Simulation summary

## magnesium carbodiimide (MgCN2) (R-3m, No. 166)
G0W0 from r2SCAN, with spin-orbit coupling where it matters, at 300 K results
m*_DOS (electrons, G0W0): 1.52 m_0